First-principles data

NbS3-I (P-1), electrons / HSE06 with spin–orbit coupling / Seebeck coefficient (1e+18 cm⁻³ doping, 900 K): -599 μV K⁻¹ / Seebeck coefficient (1e+19 cm⁻³ doping, 900 K): -463 μV K⁻¹ / Seebeck coefficient (1e+20 cm⁻³ doping, 900 K): -270 μV K⁻¹ / Seebeck coefficient (1e+21 cm⁻³ doping, 900 K): -104 μV K⁻¹
Cs1 F1 O7 P2 Si1 (P2₁), Cl_{O}, 2a site at (0.3, 0.39, 0.41) / HSE06 (remark: further charges may be stable) / (+1/-1) charge transition level above the VBM: 4.06 eV / (+1/-1) charge transition level below the CBM: 3.21 eV
Hf3Ti4N7 (R3m) / MACE-MPA-0 (machine-learned potential) / Hill-averaged shear modulus G_H: 147.2 GPa / Young's modulus (Voigt–Reuss–Hill average): 371.9 GPa / c11: 454.8 GPa / c12: 159.3 GPa / c13: 174.7 GPa / c33: 433.2 GPa
C1 O5 Sb2 (Cm) / r2SCAN+rVV10 and r2SCAN / dimensionless Fröhlich coupling strength for electrons: 2.21 / electron polaron binding energy: 120 meV / e⁻ polaron eff. mass: 0.98 m_0 / hole Fröhlich parameter α_h: 3.47 / polaronic binding energy of a hole: 191 meV / hole polaron effective mass: 3.4 m_0
Ge2 O7 Ra2 Zn1 (P-42₁m) / r2SCAN / atomic volume: 17 Å³ per atom
Ti3 V2 Zn1 (P4/mmm) / r2SCAN / mean Ti Bader volume: 12.8 Å3 / mean V Bader volume: 18.8 Å3 / mean Zn Bader volume: 19.3 Å3
Ni2Pd4Pt3 (C2/m) / r2SCAN / n(Ni 3d) per atom summed over filled states: 8.6 / occupied Ni 3d band center relative to the Fermi level: -2.34 eV / n(Pd 4d) per atom summed over filled states: 9.3 / occupied Pd 4d band center relative to the Fermi level: -2.88 eV / n(Pt 5d) per atom summed over filled states: 9.0 / occupied Pt 5d band center relative to the Fermi level: -3.22 eV
fassinaite (Pb₂(CO₃)(S₂O₃)) / r2SCAN shifted to the HSE06 gap / energy at which direct absorption first reaches 1 per micrometre: 4.42 eV / calculated absorption onset energy minus bandgap: 0.62 eV / energy at which direct absorption first reaches 10 per micrometre: 4.64 eV / 589 nm absorption coefficient due to k-conserving transitions: 0.00 per μm / ideal solar cell efficiency η (thickness L = 0.5 μm, direct absorption): 0.0 %